[DFT-r2SCAN] ThZrC2 in R-3m: unit cell volume (hexagonal axes, 12 atoms) = 193.0 Å³
[DFT-r2SCAN] paracostibite CoSbS: unit cell volume (Z = 8) = 404.2 Å³
[rVV10] VHfS3Se in P3m1: unit cell volume (6 atoms) = 127.6 Å³, volume per atom = 21.27 Å³
[DFT-PBE] body-centered cubic Rb: unit-cell volume = 182.6 Å³, number of atoms in the cell = 2
[LDA+U] AuCuGa2O4 in P-6m2: cell volume = 89.30 Å³, number of formula units Z = 1
[DFT-HSE06] YHfPdCu in F-43m: cell volume = 312.2 Å³, number of atoms in the cell = 16
[SOGGA] In3AlGaP5 in Pm: unit cell volume = 460.7 Å³, number of formula units Z = 2
[r²SCAN+rVV10] TiRuS3 in P2_1/c: conventional cell volume = 331.0 Å³, number of atoms in the cell = 20
[DFT-r2SCAN] SrAuO2 in Cmmm: volume of the unit cell = 249.8 Å³, number of atoms in the cell = 16, volume per atom = 15.61 Å³
[DFT-HSE06] CdAt2 in I-42d: unit cell volume = 586.2 Å³, number of formula units Z = 4, volume per atom = 48.85 Å³
[DFT-r2SCAN] Al5In3 in Amm2 (remark: doubtful: it relaxed to a cell whose proportions differ from the given one's by over 8%): unit cell volume (16 atoms) = 349.0 Å³
[DFT-r2SCAN] Sn3GeO5 in P2_1: unit cell volume (Z = 2) = 296.8 Å³
[DFT-r2SCAN] Rb2CdZn2O4 in C2/m: conventional cell volume = 288.9 Å³, number of atoms in the cell = 18
[PET-MAD-S 1.6 (machine-learned potential)] CsRbAuAs in Ama2: conventional cell volume (Z = 4) = 563.6 Å³
[MS-B86bl] Cu3Au-type Pt3Cd: conventional cell volume = 63.22 Å³, number of formula units Z = 1
[PBE+D3(BJ)] W2Mo2Se3Te5 in Pm: unit cell volume = 272.3 Å³, number of formula units Z = 1, volume per atom = 22.69 Å³